{"formula": "ZrNi₂P₂", "sg": "#139", "xc": "r²SCAN", "450 nm reflectance [%]": 48, "550 nm reflectance [%]": 51, "633 nm reflectance [%]": 53, "650 nm reflectance [%]": 54}
{"formula": "KNpPuCl₆", "sg": "#163", "xc": "r²SCAN+rVV10", "n-type DOS effective mass [m_e]": 11, "conduction band effective density of states N_c at 300 K [cm^-3]": 9.2e+20, "energy separation to the next conduction band of the same spin [eV]": 0.00, "spin splitting between the conduction band edges [eV]": 0.88, "effective mass of holes [m_e]": 47, "effective hole mass for density of states calculations [m_e]": 11}
{"formula": "MgCuAs", "sg": "#129", "xc": "HSE06 with spin–orbit coupling", "Seebeck coefficient S_a of the undoped material at 300 K [μV K⁻¹]": 236, "Seebeck coefficient S_a of the undoped material at 600 K [μV K⁻¹]": 158, "Seebeck coefficient S_a of the undoped material at 900 K [μV K⁻¹]": 118, "c-axis Seebeck coefficient α_c (undoped, T = 300 K) [μV K⁻¹]": -112, "c-axis Seebeck coefficient α_c (undoped, T = 600 K) [μV K⁻¹]": -57, "c-axis Seebeck coefficient α_c (undoped, T = 900 K) [μV K⁻¹]": -48}
{"formula": "TaMoPt₂", "sg": "#25", "xc": "r²SCAN", "remark": "metallic, and in good metals electrons carry most of the heat", "bulk-to-shear modulus ratio": 1.91, "longitudinal sound velocity v_L [km s⁻¹]": 5.18, "v_t [km s⁻¹]": 2.88, "Debye-averaged speed of sound [km s⁻¹]": 3.20, "T_D [K]": 382, "amorphous limit of the lattice thermal conductivity [W/m-K]": 0.97}
{"formula": "TiIr", "sg": "P4/mmm", "xc": "AM05", "average DOS within approximately ±0.2 eV of the Fermi level [states/eV per atom]": 0.986, "Fermi velocity averaged over the Fermi surface [10⁵ m/s]": 4.285, "ΔE (vs. Cmmm phase) [meV/atom]": 18.37}
{"formula": "SrBr₂·H₂O", "sg": "#62", "xc": "r²SCAN", "remark": "without LO-TO splitting", "highest Γ-point phonon frequency [cm^-1]": 3690}
{"formula": "Sr₂YInS₅", "sg": "#36", "xc": "r²SCAN shifted to the HSE06 gap", "zero-frequency electronic refractive index": 2.33, "clamped-ion dielectric permittivity ε(∞)": 5.43, "real part of the complex refractive index at 589 nm": 2.45, "birefringence Δn at long wavelengths": 0.017, "birefringence at a wavelength of 589 nm": 0.025, "V_d": 14}
{"formula": "POBr2F", "sg": "Pnma", "case": "(001) surface", "xc": "r²SCAN+rVV10", "surface energy [J/m²]": 0.1}
{"formula": "PdAu₂Sn₄", "sg": "#12", "xc": "r²SCAN", "occupation n_5p per Sn atom": 2.5, "occupied Sn 5p band center relative to the Fermi level [eV]": -3.17}
{"formula": "Rb₃YAc₂S₆", "sg": "#12", "xc": "r²SCAN+rVV10", "heat of formation [eV per atom]": -2.2}
{"formula": "C8H10O4", "sg": "P-1", "xc": "r²SCAN+rVV10", "valence-band hole effective mass at an angle of 14° to the reciprocal axis a* [m_e]": 2.4, "hole mass along an axis tilted 9° from [011̄] [m_e]": 6.7, "hole mass along an axis tilted 11° from [011] [m_e]": 14}
{"formula": "Fe3SnC", "sg": "Pm-3m", "case": "Pb substituting for Sn, 1 in 8", "xc": "LDA", "average DOS within approximately ±0.4 eV of the Fermi level [states/eV per atom]": 1.225, "DOS spin polarization near E_F [%]": -24.70, "net spin magnetization integrated over the cell [Bohr magnetons]": 16.87, "maximum atom-resolved spin moment [Bohr magnetons]": 0.859}